DFT results

Within HSE06 + spin-orbit coupling, electrons in Rb2HgSnTe4 (space group I-42m) is found to have a highest power factor over relaxation time (with a coefficient of at least 100 microvolt per K, 300 K) of 2.1 ×10¹⁰ W/(m K² s), a highest power factor over relaxation time (with a coefficient of at least 100 microvolt per K, 600 K) of 5.9 ×10¹⁰ W/(m K² s) and a highest power factor over relaxation time (with a coefficient of at least 100 microvolt per K, 900 K) of 25 ×10¹⁰ W/(m K² s). Within N12, a sheet of W2SeTe3 is found to have a density of states within about 0.4 eV of the Fermi level of 0.230 states/eV per atom.